[r2SCAN+rVV10 shifted to the HSE06 gap] αII-O₅PV: zero-frequency electronic refractive index = 2.09, electronic part of the relative permittivity (εel) = 4.35, real refractive index (589 nm) = 2.17, birefringence Δn at long wavelengths = 0.044, optical anisotropy Δn (589 nm) = 0.015, V-number = 16
[r2SCAN+rVV10] ClNPa (Pmmn): E_hull = 146 meV per atom, E_coh per atom = 6.38 eV per atom, D_calc = 6.88 g/cm3, heat of formation with spin-orbit effects included = -2.065 eV per atom
[PET-OMAD-S (machine-learned potential)] GaN₂Sc (Cm), +2% uniaxial strain parallel to [010]: min. optical phonon freq. at Γ (imag. as negative) = 134.8 cm-1
[revPBE] scheelite SrWO4 (I41/a): theoretical direct band gap = 4.49 eV
[DFT-r2SCAN] Au₅Pd₅Pt₂ (C2/m): real relative permittivity (n² − k²) at 633 nm = -11, imaginary permittivity ε″ at 633 nm = 17
[DFT-r2SCAN] CoCuS₄Sn (Imma), temperature: 300 K: intragrain lattice thermal conductivity along a for a grain size of 100 nm = 3.9 W m⁻¹ K⁻¹, lattice thermal conductivity κL of an individual 100 nm crystallite along the b axis = 3.6 W m⁻¹ K⁻¹, c-axis lattice thermal conductivity of a single 100 nm grain = 3.1 W m⁻¹ K⁻¹
[DFT-HSE06] C₂Ge₂Si₃ (R3m), at 4 GPa: theoretical energy band gap = 0.00 eV
[DFT-r2SCAN] CHfTa₂(10-17) surface (R-3m): work function φ = 3.77 eV